Within r2SCAN meta-GGA, Ti2NiS4 (Fd-3m) is found to have a colour parameter L* of 66, a redness (a*) of 7, a b* of -1 and a C* of 8.
Within r2SCAN meta-GGA, Ga8In3Zn3 (Immm) is found to have a colour parameter L* of 95, a redness (a*) of 0.00, a b* of 0.00 and a C* of 0.00.
skutterudite Os4PrAs12 was studied in r2SCAN meta-GGA, where its colour parameter L* equals 72, its redness (a*) equals 2, its b* equals -3 and its C* equals 3.
Ir2ZrCa (P4/mmm) was studied in r2SCAN meta-GGA, where its colour parameter L* equals 76, its redness (a*) equals 4, its b* equals 12 and its C* equals 13.
Within r2SCAN meta-GGA, Ir3CeB2 (P6/mmm) is found to have a colour parameter L* of 78, a redness (a*) of 1 and a b* of 3.
Within r2SCAN meta-GGA, Ni2SrP4 (Fddd) is found to have a colour parameter L* of 70, a redness (a*) of -1, a b* of 0.00 and a C* of 1.
Cu2BaSbAs (P4/nmm) was studied in r2SCAN meta-GGA, where its colour parameter L* equals 63, its redness (a*) equals 2, its b* equals -13 and its C* equals 13.
Cu3Mg2Si (P63/mmc) was studied in r2SCAN meta-GGA, where its colour parameter L* equals 83, its redness (a*) equals -4, its b* equals -2 and its C* equals 5.
CaAs2P (P-1) was studied in r2SCAN meta-GGA, where its colour parameter L* equals 68, its redness (a*) equals -1, its b* equals -3 and its C* equals 4.
Nb8HfB12 (Immm) was studied in r2SCAN meta-GGA, where its colour parameter L* equals 77, its redness (a*) equals 0.00, its b* equals 3 and its C* equals 3.
Ti5Ta2Nb (Fmm2) was studied in r2SCAN meta-GGA, where its colour parameter L* equals 78, its redness (a*) equals 1, its b* equals -1 and its C* equals 1.
Zn10YSr (Pmmm) was studied in r2SCAN meta-GGA, where its colour parameter L* equals 81, its redness (a*) equals 3, its b* equals -3 and its C* equals 4.
Ga3Ho (P63/mmc) was studied in r2SCAN meta-GGA, where its colour parameter L* equals 88, its redness (a*) equals 0.00, its b* equals 1 and its C* equals 2.
Within r2SCAN meta-GGA, Ni2P (P-62m) is found to have a colour parameter L* of 76, a redness (a*) of -1, a b* of 3 and a C* of 3.
Sn2Pd3Sc (Cmmm) was studied in r2SCAN meta-GGA, where its colour parameter L* equals 77, its redness (a*) equals 1, its b* equals 6 and its C* equals 6.
GaNi8As2 (Immm) was studied in r2SCAN meta-GGA, where its colour parameter L* equals 80, its redness (a*) equals -1, its b* equals 11 and its C* equals 11.
SrPt2AlSi (P4/nmm) was studied in r2SCAN meta-GGA, where its colour parameter L* equals 81, its redness (a*) equals 3, its b* equals 9 and its C* equals 9.
RuCaN3 (P2/m) was studied in r2SCAN meta-GGA, where its colour parameter L* equals 79, its redness (a*) equals 1, its b* equals 4 and its C* equals 5.
Mo2EuGe2N (P4/mmm) was studied in r2SCAN meta-GGA, where its colour parameter L* equals 78, its redness (a*) equals -4, its b* equals 4 and its C* equals 6.
Ru5V2P (Pbam) was studied in r2SCAN meta-GGA, where its colour parameter L* equals 84, its redness (a*) equals 1, its b* equals -1 and its C* equals 1.
Bi8Pd3La4 (P-4m2) was studied in r2SCAN+rVV10, where its colour parameter L* equals 72, its redness (a*) equals 1, its b* equals 3 and its C* equals 3.
TiV2Mo6 (C2/m) was studied in r2SCAN meta-GGA, where its colour parameter L* equals 82, its redness (a*) equals -1, its b* equals 3 and its C* equals 3.
IrZnIn (Pmmm) was studied in r2SCAN meta-GGA, where its colour parameter L* equals 71, its redness (a*) equals 7, its b* equals 17 and its C* equals 18.
Within r2SCAN meta-GGA, Cu3Pd2Y2 (C2/m) is found to have a colour parameter L* of 78, a redness (a*) of 6, a b* of 5 and a C* of 8.
Within r2SCAN meta-GGA, Pd6La2Si (R-3m) is found to have a colour parameter L* of 76, a redness (a*) of -2, a b* of 0.00 and a C* of 2.
Within r2SCAN meta-GGA, WRhP2 (P63/mmc) is found to have a colour parameter L* of 75, a redness (a*) of 1, a b* of -3 and a C* of 3.
AlGa2ZnY (I-4m2) was studied in r2SCAN meta-GGA, where its colour parameter L* equals 80, its redness (a*) equals 0.00, its b* equals -2 and its C* equals 2.
Within r2SCAN+rVV10, Y8CTe3Se3 (R-3m) is found to have a colour parameter L* of 67, a redness (a*) of 3, a b* of 18 and a C* of 18.
Within r2SCAN meta-GGA, AlV8Ta3 (P3m1) is found to have a colour parameter L* of 81, a redness (a*) of 0.00, a b* of 0.00 and a C* of 0.00.
CoNbTa (Fmmm) was studied in r2SCAN meta-GGA, where its colour parameter L* equals 81, its redness (a*) equals 1, its b* equals 2 and its C* equals 2.
Within r2SCAN meta-GGA, ThRh3 (Pm-3m) is found to have a colour parameter L* of 85, a redness (a*) of -10, a b* of 50 and a C* of 51.
PaHTeBr (R3m) was studied in r2SCAN+rVV10, where its colour parameter L* equals 63, its redness (a*) equals -6, its b* equals 0.00 and its C* equals 6.